DFT results

Within r²SCAN, SnMg2N [P63/mmc] is found to have a bulk modulus of 73 GPa.
Ir3Zr2Si4 [Cmce] was studied in r²SCAN, where its field gradient Vzz (Zr) equals -8.71 ×10²¹ V/m², its field gradient's asymmetry (Zr) equals 0.43, its quadrupole coupling size (Zr) equals 37.1 MHz and its highest NQR line (Zr) equals 10.8 MHz.
An O_{P} center in SrP2 [P21/c] (Wyckoff 4e, fractional coordinates (0.29, 0.63, 0.93), defect formation energy minimized over allowed chemical potentials) was studied in r2SCAN with HSE06 band edges (remark: further charges may be stable), where its formation energy with Fermi level in mid gap equals 1.84 eV.
Within r²SCAN, ordered Au2In0.5Al0.5 [C2/m] is found to have a formation energy of -0.21 eV per atom.
Within LDA, PtMo3Nb4 [Pmmm] (remark: doubtful: it includes the strain energy of another functional's geometry) is found to have a formation energy of -0.20 eV per atom.
Within Boltzmann equation in r2SCAN+rVV10, defect chalcopyrite zinc thiogallate is found to have a share of the lattice thermal conductivity that is tunnelling between modes at 300 K by the Boltzmann equation in r2SCAN of 0.00 %, a ratio of the best direction's lattice thermal conductivity to the worst's at 300 K by the Boltzmann equation in r2SCAN of 1.32, a lattice thermal conductivity in its worst direction at 300 K by the Boltzmann equation in r2SCAN of 13.30 W/(m K), a mean width of the phonons, as a share of their frequency, at 300 K by the Boltzmann equation in r2SCAN of 0.80 % and a mean lattice thermal conductivity at 300 K by the Boltzmann equation in r2SCAN of 14.73 W/(m K).
Within r2SCAN+rVV10, AgRbTe [P63/mmc] (300 K) is found to have a lattice thermal conductivity of 1.5 W/(m K), an isotopically pure lattice thermal conductivity of 1.5 W/(m K), a lattice thermal conductivity in 100 nm grains of 1.0 W/(m K), a lattice thermal diffusivity of 1.2 mm²/s, an isochoric heat capacity of 1.22 MJ/(m³ K) and a heat capacity weighted anharmonic linewidth percent of frequency of 3.4.
Within HSE06, AuNiSe2 [R-3m] is found to have a calculated band gap of 0.00 eV.
an a-BO1.29N0.14/monolayer MoSe2 stack was studied in r2SCAN with hybrid band edges (remark: a learned potential made the glass; this method failed its lab check), where its electron barrier equals 2.998 eV and its hole barrier equals 4.526 eV.
Within r²SCAN, PdBi2CaO6 [R3] is found to have a static dielectric constant of 40.8.
Holes in BaCa2O3 [P-3m1] was studied in HSE06 + SOC, where its Seebeck coefficient at 300 K (doping 1e+18 per cm³) equals 592 μV/K, its Seebeck coefficient at 300 K (doping 1e+19 per cm³) equals 398 μV/K, its Seebeck coefficient at 300 K (doping 1e+20 per cm³) equals 226 μV/K and its Seebeck coefficient at 300 K (doping 1e+21 per cm³) equals 114 μV/K.
Within r2SCAN with HSE06 band edges, a Li_{Zn} center in ordered ZnSe0.25S0.75 [P-43m] (remark: further charges may be stable) is found to have a unpaired electrons (charge 0) of 1 and a unpaired electrons (charge -1) of 0.00.